Calculated properties

Calculations on MgRuB<sub>4</sub> in #55 with r2SCAN meta-GGA yield a unscreened plasma energy of free electrons of 3.22 eV, a least unscreened plasma energy over polarisations of 2.02 eV, a lowest plasmon of 21.57 eV, a sunlight absorbed by an opaque piece of 55 %, a daylight through a 10 nm film of 29 % and a width of hyperbolic range of 0.00 eV.